Compound & Symmetry & Theory & net spin moment μ$_{S}$ from a spin-orbit calculation [μB per formula unit] \\
\hline
Ba8Sr6Ir & R-3 & r2SCAN meta-GGA & 1.03 \\
12L-perovskite Ir$_{3}$CeBa$_{4}$O$_{12}$ & - & r2SCAN meta-GGA & 0.78 \\
W$_{5}$O$_{19}$P$_{2}$ & P2$_{1}$ & r²SCAN+U & 0.04 \\
Sc2SnO & Pnma & r2SCAN meta-GGA & 0.47 \\
La8CoAu2 & C2/m & r2SCAN meta-GGA & 1.40 \\